AgMnF3 (space group Pnma, #62)
functional: r²SCAN
net magnetization: 0.00 μB/atom

Be3PdS4 (space group P42/mmc, #131)
functional: HSE
net magnetization: 0.00 μB/atom

CuPt-ordered InAs0.5P0.5 (space group R3m, #160)
functional: r2SCAN+rVV10
net magnetization: 0.00 μB/atom

Ba3ReO2N3 (space group C2/m, #12)
functional: r²SCAN
net magnetization: 0.00 μB/atom